Q: What does r2SCAN meta-GGA give for Ti5Ga3S (P63/mcm)?
A: The heat of formation is -0.8 eV/atom.

Task: estimate the r2SCAN meta-GGA result for Mg3HfZr12 (No. 123).
Answer: real part of the relative permittivity at 633 nm -5.8 and dielectric loss factor ε″ at 633 nm wavelength 22

Task: estimate the HSE06 + SOC result for Cd2Si2As3P (No. 5).
Answer: intrinsic σ/τ along the most conductive axis at 900 K 0.00012 ×10¹⁸ per Ω m s, undoped σ/τ along the second-best conducting axis at 900 K 0.00011 ×10¹⁸ per Ω m s and undoped σ/τ along the least conducting axis at 900 K 8.9e-05 ×10¹⁸ per Ω m s

Task: estimate the r2SCAN+U+rVV10 result for HgNi2Br6 (P-31m).
Answer: nearest-neighbour Ni–Br distance 2.57 Å and nearest-neighbour Hg–Br distance 2.79 Å

Q: What does r2SCAN meta-GGA give for Ca2Pd6Ge (No. 166) (remark: metallic, and in good metals electrons carry most of the heat)?
A: The Pugh ratio (K/G) is 3.40, the longitudinal wave velocity is 4.45 km s⁻¹, the transverse speed of sound is 2.05 km s⁻¹, the Debye velocity is 2.31 km s⁻¹, the T_D is 262 K and the κ_min is 0.69 W m⁻¹ K⁻¹.

Task: estimate the r2SCAN+D3(BJ) result for ZnAsS3 (No. 12).
Answer: average volume per atom 21 Å³ per atom

Q: What does r2SCAN+U give for Cs2KPuBr5 (No. 36)?
A: The V_zz(K) is -2.16 ×10²¹ V/m², the K-site field-gradient asymmetry parameter is 0.00, the abs(C_Q) for K is 3.15 MHz and the highest ν_NQR(K) is 1.58 MHz.

Q: What does DFT (PBEsol) give for Pd on the Mn site (next to 6 Al and 6 Mn) in γ2-Mn5Al8 (No. 160) (1-in-10 replacement) (remark: doubtful)?
A: The electronic DOS in a window of about ±0.4 eV centered on the Fermi energy is 0.614 states/eV per atom, the spin polarisation in the vicinity of the Fermi level is -10.69 %, the cell spin magnetic moment is 5.731 Bohr magnetons and the maximum local spin moment is 1.521 Bohr magnetons.

Task: estimate the r2SCAN shifted to the HSE06 gap result for Rb2Hg(CO3)2 (No. 12).
Answer: static refractive index n(0) 1.67, ε_∞ 2.79, n(589 nm) 1.70, zero-frequency electronic birefringence Δn(0) 0.192, birefringence value (Δn) at λ = 589 nm 0.223 and direct absorption onset at α = 1 μm⁻¹ 3.27 eV

Q: What does r2SCAN meta-GGA give for the (100) surface of AlTiNbO6 (P42nm) (ending in 3 O over AlTiNb)?
A: The directionally averaged tensile surface stress is 0.2 N/m.

Task: estimate the HSE06 hybrid DFT result for K2PtS15 (No. 9).
Answer: calculated minimum direct energy gap 2.72 eV, calculated electronic band gap E_g with SOC included 2.66 eV and calculated smallest direct gap including spin–orbit coupling (SOC) 2.72 eV

Task: estimate the r2SCAN meta-GGA result for Ba3Au4Al4 (No. 217).
Answer: mean atoms-in-molecules (AIM) charge on Ba 1.24 e, mean atoms-in-molecules (AIM) charge on Au -2.31 e and mean atoms-in-molecules (AIM) charge on Al 1.38 e

Q: What does r2SCAN+rVV10 give for an orthorhombic Cu3Sn (100)/tetragonal TiAl3 (101) junction?
A: The work of interfacial separation is 2.92 J/m2, the d_min (film–substrate) is 2.42 Å and the contact potential difference Φ(Cu3Sn) − Φ(TiAl3) is 0.24 eV.

Task: estimate the DFT (PBEsol) result for KRbCl2F2 (No. 63).
Answer: heat of formation -1.9 eV/atom

Q: What does r2SCAN meta-GGA give for DyAuIn (P-62m)?
A: The 11 component of the elastic stiffness tensor in Voigt notation is 158 GPa, the 12 component of the elastic stiffness tensor in Voigt notation is 56.2 GPa, the 13 component of the elastic stiffness tensor in Voigt notation is 84.3 GPa, the 33 component of the elastic stiffness tensor in Voigt notation is 101 GPa and the 44 component of the elastic stiffness tensor in Voigt notation is 63.8 GPa.

Q: What does r2SCAN meta-GGA give for La2ZnTiO6 (P21/c)?
A: The abs(C_Q) for Zn is 1.20 MHz, the highest ν_NQR(Zn) is 0.351 MHz, the V_zz(Ti) is -0.63 ×10²¹ V/m², the Ti-site field-gradient asymmetry parameter is 0.85, the abs(C_Q) for Ti is 3.78 MHz and the highest ν_NQR(Ti) is 0.747 MHz.

Task: estimate the LAK result for AuInSe2 (No. 160).
Answer: average volume per atom 25 Å³ per atom

Q: What does HSE06 hybrid DFT give for CsTaO3 (No. 148)?
A: The minimum optical phonon frequency ω_min at the Γ point (imaginary modes negative) is 57.71 cm⁻¹.

Q: What does r2SCAN meta-GGA give for the Mo3Si/InP (110) interface?
A: The energy per unit interface area is 1.46 J/m2.

Task: estimate the DFT (PBEsol) result for RbK2TlBr4 (No. 10).
Answer: effective mass of electrons 0.56 m0

Q: What does MACE-MPA-0 (machine-learned potential) give for Mg2SiGeAs4 (No. 82)?
A: The aggregate shear-wave velocity V_S is 2.425 km s⁻¹ and the Θ_D (elastic) is 278.1 K.

Task: estimate the r2SCAN meta-GGA result for TiNbCu (No. 129).
Answer: Drude plasma frequency 5.21 eV, rms Fermi velocity ⟨v_F²⟩^(1/2) 4.27 ×10⁵ m/s, interconnect figure of merit ρλ 8.05 ×10⁻¹⁶ Ω m², minimum plasma frequency 3.70 eV, plasma frequency along the direction where it is highest 5.82 eV and product of bulk resistivity and mean free path (ρ_0λ) along the optimal axis 6.41 ×10⁻¹⁶ Ω m²

Task: estimate the r2SCAN meta-GGA result for Y5RuRh4 (No. 123).
Answer: mean atoms-in-molecules (AIM) charge on Y 1.59 e, mean atoms-in-molecules (AIM) charge on Ru -1.62 e and mean atoms-in-molecules (AIM) charge on Rh -1.58 e

Q: What does r2SCAN+rVV10 with HSE06 band edges give for Rh (001) bonded to ZrSiO4 (100) (zircon type)?
A: The n-type SBH is 2.36 eV.

Task: estimate the r2SCAN meta-GGA result for RuP3O9 (No. 15) (remark: has imaginary modes; without LO-TO splitting).
Answer: highest phonon wavenumber at q = 0 (without LO–TO splitting) 1287 cm⁻¹

Q: What does DFT (PBEsol) give for Au2InGa2 (No. 194) (+1% uniaxial deformation along [0001])?
A: The electronic DOS in a window of about ±0.2 eV centered on the Fermi energy is 0.322 states/eV per atom, the ΔE vs. the undeformed cell is 0.699 meV per atom and the uniaxial stress (tension positive) is 1.234 GPa.

Q: What does r2SCAN+rVV10 give for a tetragonal LaOF (100)/tetragonal AlInP2 (100) [zincblende (110)] junction?
A: The work of interfacial separation is 1.92 J/m2, the d_min (film–substrate) is 1.79 Å and the interfacial dipole energy is -3.01 eV.

Q: What does r2SCAN meta-GGA give for HfNbB2 (No. 38)?
A: The B–B nearest-neighbor distance is 1.87 Å, the nearest-neighbour Nb–B distance is 2.42 Å and the nearest-neighbour Hf–B distance is 2.48 Å.

Q: What does r2SCAN meta-GGA give for Ta2VB6 (No. 191)?
A: The magnitude of the V spin magnetic moment with spin-orbit coupling is 0.43 Bohr magnetons.

Q: What does r2SCAN meta-GGA give for CoNi2Ga2Ge (Ama2)?
A: The heat of formation is -0.3 eV/atom.

Q: What does DFT (PBEsol) give for monoclinic Cu2GeS3 (remark: doubtful: it relaxed to a cell whose proportions differ from the given one's by over 8%)?
A: The median energy of optical transitions is 2.393 eV and the ΔE relative to the Imm2 configuration is -0.781 meV per atom.

Q: What does r2SCAN meta-GGA give for Cs3Ag3As2 (No. 166)?
A: The effective mass of electrons is 0.42 m0.